| Crystal | Symmetry | Method | Remark | Result |
|---|---|---|---|---|
| yttrium gallium aluminum nitride YGaAl2N4 | Cm, #8 | r²SCAN | - | unit cell volume (Z = 2) 199.9 Å³ |
| HfTiSi2 | P21/m | GGA-PBE | - | cell volume V 129.4 Å³; number of formula units Z 2 |
| Cs2KIn2I5 | C2/m | r²SCAN | - | volume of the unit cell (20 atoms) 984.4 Å³; volume per atom 49.22 Å³ |
| As2Sb2Se3Te3 | Imm2, #44 | PET-OMat-S (machine-learned potential) | - | cell volume V 557.2 Å³; number of formula units Z 2 |
| K2Fe3O6 | C2/m | r2SCAN+U | - | unit-cell volume (22 atoms) 291.1 Å³; volume per atom 13.23 Å³ |
| chromium niobate | Pmn21, #31 | GGA-PBEsol | - | conventional cell volume 138.8 Å³; number of atoms in the cell 12; volume per atom 11.57 Å³ |
| tin lead sulfide SnPbS4 | P21/c, #14 | GGA-PBEsol | - | conventional cell volume 310.6 Å³; number of atoms in the cell 12 |
| CsRb3Cl8 | Cm | PET-OMAD-S (machine-learned potential) | - | volume of the conventional unit cell 841.1 Å³; number of formula units Z 2; volume per atom 35.05 Å³ |
| nickel platinum germanide NiPtGe | F-43m, #216 | GGA-PBEsol | - | cell volume V (Z = 4) 178.0 Å³ |
| MnTe | P63/mmc | SevenNet-0 (machine-learned potential) | doubtful: it relaxed to a cell whose proportions differ from the given one's by over 8% | unit cell volume (4 atoms) 91.56 Å³; volume per atom 22.89 Å³ |
| NbPd3 | Pmmn | r²SCAN | - | unit-cell volume (8 atoms) 122.6 Å³ |
| lead praseodymium manganese oxide PbPr3Mn4O12 | Pm, #6 | r²SCAN | - | unit cell volume 233.4 Å³; number of formula units Z 1; volume per atom 11.67 Å³ |
| lead nickel fluoride PbNiF6 | R-3, #148 | r²SCAN | - | cell volume (hexagonal axes, 24 atoms) 320.6 Å³ |
| α-cristobalite silica | - | rigid-ion Morse (force field) | - | conventional cell volume (Z = 4) 159.4 Å³ |
| Ti2SiCN2 | P3m1, #156 | GGA-PBE | - | unit-cell volume (Z = 1) 55.55 Å³; volume per atom 9.259 Å³ |
| beryllium sulfate | F-43m, #216 | GGA-PBE | - | unit cell volume 363.1 Å³; number of formula units Z 4 |
| Al-Ni compound Al2Ni | P-3m1, #164 | MACE-MPA-0 (machine-learned potential) | - | unit cell volume 41.47 Å³; number of atoms in the cell 3; volume per atom 13.82 Å³ |
| SrAg2PbGe | Imm2 | HSE | - | unit cell volume (10 atoms) 246.8 Å³; volume per atom 24.68 Å³ |
| Fe-Co-Ni compound FeCo2Ni | Cmme, #67 | r²SCAN | - | conventional cell volume 175.8 Å³; number of formula units Z 4; volume per atom 10.99 Å³ |
| gold indium selenide AuInSe2 | P-4m2, #115 | MACE-MPA-0+D3(BJ) (machine-learned potential) | - | cell volume 110.3 Å³; number of formula units Z 1; volume per atom 27.58 Å³ |
| TaMoN2 | Pmma | TM | - | unit-cell volume 82.68 Å³; number of formula units Z 2; volume per atom 10.33 Å³ |
| BaCuPO4 | I-4, #82 | HSE | doubtful: it relaxed to a cell whose proportions differ from the given one's by over 8% | cell volume V (14 atoms) 237.6 Å³ |
| molybdenum iridium germanide MoIrGe2 | P21, #4 | rSCAN | - | cell volume 121.6 Å³; number of formula units Z 2; volume per atom 15.20 Å³ |
| PoAsBr | P3m1, #156 | HSE06+D3(BJ) | - | volume of the conventional unit cell (3 atoms) 82.30 Å³; volume per atom 27.43 Å³ |
| K2Al(SO4)F3 | Pbcn, #60 | r²SCAN | - | conventional cell volume 618.6 Å³; number of atoms in the cell 44 |
| sodium nickel manganese selenide NaNiMnSe3 | P21/m, #11 | r²SCAN | - | volume of the unit cell 252.8 Å³; number of atoms in the cell 12 |
| ZnIn3PTe3Se | P1, #1 | HSE | - | cell volume V 279.3 Å³; number of atoms in the cell 9; volume per atom 31.03 Å³ |
| strontium nickel copper phosphide Sr2Ni3CuP4 | P-4m2, #115 | r²SCAN | - | conventional cell volume 157.1 Å³; number of formula units Z 1; volume per atom 15.71 Å³ |
| Cr-Pt compound CrPt3 | P63/mmc, #194 | MACE-MPA-0 (machine-learned potential) | - | cell volume V (Z = 2) 119.4 Å³ |
| Al3PAs2 | I-4m2, #119 | GFN1-xTB (tight binding) | - | cell volume V (12 atoms) 258.3 Å³ |
| hafnium zirconium vanadium nitride HfZrVN2 | R3m, #160 | r²SCAN | - | unit cell volume (hexagonal axes, 15 atoms) 189.4 Å³ |
| ordered PtIrSi0.5Ge1.5 | Pm, #6 | GGA-PBEsol | - | cell volume V 123.8 Å³; number of atoms in the cell 8; volume per atom 15.47 Å³ |